| Crystal | Space group | Theory | Result |
|---|---|---|---|
| BaV6O11 | Cmcm | r2SCAN+U | nearest-neighbour bond length d(V–O) 1.84 angstrom; nearest-neighbour bond length d(Ba–O) 2.81 angstrom |
| KV3O7 | C2/m | r2SCAN+U | nearest-neighbour bond length d(V–O) 1.61 angstrom; nearest-neighbour bond length d(K–O) 2.69 angstrom |
| tetragonal iridium dioxide (IrO2) | P4_2/mnm, No. 136 | DFT-r2SCAN | nearest-neighbour bond length d(Ir–O) 1.96 angstrom |
| orthorhombic caesium phosphate (Cs3PO4) | Pnma, No. 62 | DFT-r2SCAN | nearest-neighbour bond length d(P–O) 1.55 angstrom; nearest-neighbour bond length d(Cs–O) 2.94 angstrom |
| trigonal Ba3TeSe2 | P-3m1, No. 164 | r2SCAN+rVV10 | nearest-neighbour bond length d(Ba–Se) 3.33 angstrom; nearest-neighbour bond length d(Ba–Te) 3.46 angstrom |
| Ba3TiMoO8 | R3m | DFT-r2SCAN | nearest-neighbour bond length d(Mo–O) 1.75 angstrom; nearest-neighbour bond length d(Ti–O) 1.81 angstrom; nearest-neighbour bond length d(Ba–O) 2.57 angstrom |
| tetragonal V3CoRu2 | P4/mmm, No. 123 | DFT-r2SCAN | nearest-neighbour bond length d(V–Co) 2.51 angstrom; nearest-neighbour bond length d(V–Ru) 2.59 angstrom |
| orthorhombic lithium cuprate (Li2CuO2) | Immm, No. 71 | r2SCAN+U | nearest-neighbour bond length d(Li–O) 1.93 angstrom; nearest-neighbour bond length d(Cu–O) 1.96 angstrom |
| tetragonal AcCdCr2O8 | I-4m2, No. 119 | r2SCAN+U | nearest-neighbour bond length d(Cr–O) 1.65 angstrom; nearest-neighbour bond length d(Ac–O) 2.48 angstrom; nearest-neighbour bond length d(Cd–O) 2.49 angstrom |
| hexagonal Mg3NiIn3Ge2 | P-62m, No. 189 | DFT-r2SCAN | nearest-neighbour bond length d(Ni–In) 2.67 angstrom; nearest-neighbour bond length d(In–Ge) 2.75 angstrom; nearest-neighbour bond length d(Mg–Ni) 2.78 angstrom |
| monoclinic Na3PaPu2S6 | C2/m, No. 12 | DFT-r2SCAN | nearest-neighbour bond length d(Pa–S) 2.76 angstrom; nearest-neighbour bond length d(Pu–S) 2.83 angstrom; nearest-neighbour bond length d(Na–S) 2.91 angstrom |
| tetragonal La12MgAl3 | P4/mmm, No. 123 | DFT-r2SCAN | nearest-neighbour bond length d(La–Al) 3.49 angstrom; smallest lanthanum–lanthanum separation d_min 3.49 angstrom; nearest-neighbour bond length d(La–Mg) 3.56 angstrom |